Calculated properties

Crystal, Space group, System, Method, Result
Sb(0001)/CaI2(0001) interface, -, -, r2SCAN+rVV10, shortest nearest-neighbour distance across the interface 4.20 angstrom; interfacial dipole 0.292 eV
CsAlPH, No. 186, -, r2SCAN, E above hull 7 meV per atom; cohesive energy 3.07 eV per atom; ρ 3.39 g cm⁻³
ZrGe2O6 (10-11), No. 162, film 12.4 angstroms in thickness, HSEsol, surface ionization potential (IP) 8.3 eV
Lu4Te3S3, Pm, -, PBEsol+D3(BJ), hole effective mass mh* harmonically averaged over directions 0.315 m0